Calculations on Cu2GeTe3 (Imm2, orthorhombic) with r2SCAN+rVV10 yield a total magnetic moment of 0.00 μB/formula unit. Calculations on CuRb3Se2 (R-3c, rhombohedral) with r2SCAN+rVV10 yield a total magnetic moment of 0.00 μB/formula unit. Calculations on schreibersite (Fe3P) with r²SCAN yield a total magnetic moment of 7.0 μB/formula unit. With HSE, we obtain for SnCoFe2 (F-43m, cubic) a total magnetic moment of 7.55 μB/formula unit. Calculations on ScSiS (P4/nmm, tetragonal) with GGA-PBEsol yield a total magnetic moment of 0.00 μB/formula unit. Calculations on InSbSe (Pnma, orthorhombic) with vdW-DF3-opt2 yield a total magnetic moment of 0.00 μB/formula unit. With r2SCAN+U+rVV10, we obtain for beta-BiFeO3 (Pnma) a total magnetic moment of 0.00 μB/formula unit. With HSE06+D3, we obtain for In2AgSbTe2 (I-4m2, tetragonal) a total magnetic moment of 0.00 μB/formula unit.